Simulation summary

1. monoclinic Sn5(BF4)F9 [P21/c], O_F, site 4e at 0.36 0.64 0.61: HSE06 (1+/1-) defect level above the top of the valence band 1.96 eV, (1+/1-) defect level below the bottom of the conduction band 2.96 eV